Computed values

B7Se3(0 0 1) slab in C2/m by r²SCAN+rVV10 => work function 4.93 eV
ScRh3C(1 1 1) slab in Pm-3m, top layer ScRh3, then C by r²SCAN => work function 4.86 eV
Zr3Al2(1 0 1) slab in P42/mnm, top layer Al, then Zr by r²SCAN => work function 4.30 eV
Y8Si11(0 1 3) slab in Imm2, top layer Y, then Si and Si by r²SCAN => work function 3.53 eV
Cu3Ge(2 1 3) slab in I4/mmm by r²SCAN => work function 4.59 eV [experiment: Cu3Ge (ε1, orthorhombic, Pmmn): work function 4.47 eV (film, epitaxial on c-plane sapphire, average, calibrated against HOPG, KPFM)]
Sc3ZrO(0 0 1) slab in Cm, top layer ScZr, then 2 Sc by r²SCAN => work function 3.37 eV
BiSe2(01-12) slab in P-3m1 by r²SCAN+rVV10 => work function 5.11 eV
Sc2HfIn3 in P4/mmm, (101) surface, 12.2 Å film by PBEsol => work function 3.67 eV
CuMnCr4Se8 in F-43m, (111) surface, ending in half a plane of Cr over Mn by r²SCAN => work function 5.14 eV
ScIrCoIn in F-43m, (110) surface, 8.9 Å film by r²SCAN => work function 4.23 eV
Ce2Os3Si(11-23) slab in R-3m by r²SCAN => work function 3.44 eV
La3Ti2O7(0 0 1) slab in I4/mmm, top layer TiO2, then LaO by r²SCAN => work function 2.11 eV
Y6Pt13Al4 in Im-3m, (110) surface, ending in 2 Y over 4 Pt by r²SCAN => work function 3.60 eV
Ni4Ga2Ge5 in R-3m, (0001) surface, no spin by r²SCAN => work function 4.53 eV
TiRuFeGe(1 1 0) slab in F-43m, 6.2 Å film by PBEsol (remark: doubtful) => work function 4.50 eV
Hf6InSb(2 0 1) slab in Pm-3 by r²SCAN => work function 4.00 eV
ScFe6Ge6(10-11) slab in P6/mmm, top layer 2 Ge, then 3 Fe by r²SCAN => work function 4.61 eV
CrNi2Ir(1 1 2) slab in I-4m2, top layer CrNi2Ir, then CrNi2Ir by r²SCAN => work function 4.91 eV
In3SbTe2(0 0 1) slab in Immm, top layer a half layer of InSb, then In by r²SCAN+rVV10 => work function 4.20 eV
Hf3In2P2(10-17) slab in R-3m by r²SCAN => work function 3.82 eV
PrNi5(0001) slab in P6/mmm, top layer 3 Ni, then PrNi2 by r²SCAN => work function 4.65 eV
Tb2Ir2Si(1 0 1) slab in C2/c by r²SCAN => work function 3.61 eV
Ta3Au(1 1 0) slab in P4/mmm, 7.1 Å film by mBEEF => work function 4.60 eV